Computed values

compound, space group, system, functional, result
Ca2CuO2I2, I4/mmm, -, HSE06, largest absolute integrated magnetization in any Cu atomic sphere 0.68 Bohr magnetons
Rb5SI2Br, Cmcm, -, r2SCAN+rVV10, ⟨V_Bader⟩(Rb) 30.9 Å³; ⟨V_Bader⟩(S) 46.9 Å³; ⟨V_Bader⟩(I) 63.5 Å³; ⟨V_Bader⟩(Br) 48.4 Å³
La3InTe6, Cmc2_1, -, r2SCAN+rVV10, La 5d electron count per atom (filled states) 1.8; La 4f electron count per atom (filled states) 0.2; barycentre of the filled part of the La 4f band referenced to the valence band edge Ev -1.13 eV; In 5s electron count per atom (filled states) 1.1; barycentre of the filled part of the In 5s band referenced to the valence band edge Ev -5.96 eV; In 5p electron count per atom (filled states) 1.7
Ti2VCN2, I4/mmm, -, PET-OMAD-S (machine-learned potential), B0 275 GPa
Al2Ti7O15, C2/m, "(001) surface, ending in O over 2 O and, on the other side, ending in 2 O over Ti", r²SCAN, "surface energy averaged over both terminations 1.09 J m⁻²; average of the principal surface stresses (mean of both faces, tension positive) 0.9 N/m"
HfZr2As2, P4/mbm, -, r²SCAN, bulk resistivity times mean free path along the axis where the product is largest 33.9 ×10⁻¹⁶ Ω m²
LaMn6Sn4Ge2, P6/mmm, -, r²SCAN, μ_La -0.12 Bohr magnetons; μ_Mn 3.77 Bohr magnetons; μ_Ge -0.17 Bohr magnetons
La2Pd4GaAs3, P-4m2, -, r2SCAN+SOC, N(E) within ~0.4 eV of EF 0.442 states/eV per atom